formula, symmetry, method, cell volume V (Z = 1) [Å³]
Se₈TaV₃, P6̄m2, r2SCAN+rVV10, 251.6